{"formula": "KTlO", "sg": "C2/m", "xc": "r2SCAN+rVV10", "total magnetic moment per formula unit [μB]": 0.00}
{"formula": "LiMo2S4F", "sg": "P-3m1", "xc": "r2SCAN+rVV10", "total magnetic moment per formula unit [μB]": 0.00}
{"formula": "K3Cu2Cl6", "sg": "Immm", "xc": "r2SCAN+rVV10", "total magnetic moment per formula unit [μB]": 0.00}
{"formula": "NaSrNbVO6", "sg": "I4122", "xc": "DFT (r2SCAN)", "total magnetic moment per formula unit [μB]": 1.0}
{"formula": "HgAs2S4", "sg": "C2", "xc": "r2SCANh", "total magnetic moment per formula unit [μB]": 0.00}
{"formula": "Ca6Pd5", "sg": "I4/mmm", "xc": "DFT (r2SCAN)", "total magnetic moment per formula unit [μB]": 0.00}
{"formula": "CaCu2O2", "sg": "I41/amd", "xc": "PBE0", "total magnetic moment per formula unit [μB]": 0.00}
{"formula": "Ba2IrCd", "sg": "P63/mmc", "xc": "DFT (r2SCAN)", "total magnetic moment per formula unit [μB]": 0.00}
{"formula": "CaBi2", "sg": "Cmcm", "xc": "rev-vdW-DF2", "total magnetic moment per formula unit [μB]": 0.00}
{"formula": "SrCu(AsO4)F", "sg": "P212121", "xc": "r2SCAN+U", "remark": "the magnetic order is undecided", "total magnetic moment per formula unit [μB]": 0.00}
{"formula": "GdCu2Si2", "sg": "I4/mmm", "xc": "DFT (r2SCAN)", "total magnetic moment per formula unit [μB]": 0.00}
{"formula": "K2Zn3Sn2Sb6", "sg": "I-43m", "xc": "DFT (r2SCAN)", "total magnetic moment per formula unit [μB]": 0.00}